KCoF₃ (potassium cobalt fluoride) (space group Pm-3m)
functional: r2SCAN+U
maximum altermagnetic spin splitting: 0.06 eV
average altermagnetic spin splitting: 0.010 eV
energy gain of the most stable altermagnetic configuration over the lowest non-altermagnetic one: 14.1 meV per magnetic atom

Ti₂VO₅ (space group Cmcm)
functional: r2SCAN+U
theoretical density: 4.06 g/cc
E_compound − E_competing phases: 32 meV per atom
N(E_F): 0.21 per eV per atom